Computed values

HSE06 predicts that Zn3Se2Te (space group #44) has a lowest zone-centre optic mode frequency (negative when imaginary) of 61.41 cm-1.
MACE-MPA-0 (machine-learned potential) predicts that Ta5MoCo4 (space group P4/mmm) has a lowest zone-centre optic mode frequency (negative when imaginary) of 35.99 cm-1.
AM05+SOC gives IrIn2 (space group #225) a lowest zone-centre optic mode frequency (negative when imaginary) of 146.8 cm-1.
Stillinger-Weber (force field) gives CdZn2Se3 (space group P3m1) (at 3 GPa) a lowest zone-centre optic mode frequency (negative when imaginary) of 63.86 cm-1.
SevenNet-l3i5 (machine-learned potential) predicts that CdMg2SeTe2 (space group #21) (in the unit cell of CdMg2STe2) has a lowest zone-centre optic mode frequency (negative when imaginary) of 18.49 cm-1.
MACE-MPA-0 (machine-learned potential) gives YInO3 (space group #33) a lowest zone-centre optic mode frequency (negative when imaginary) of 83.19 cm-1.
r²SCAN predicts that KHBr2 (space group #166) has a lowest zone-centre optic mode frequency (negative when imaginary) of 54.87 cm-1, a relative permittivity ε_r (electronic contribution, averaged over directions) of 2.285, a n_∞ (orientational average) of 1.512 and a double refraction (n_e − n_o) of 0.250.
optPBE-vdW gives LuH2Cl (space group #166) a lowest zone-centre optic mode frequency (negative when imaginary) of 51.59 cm-1.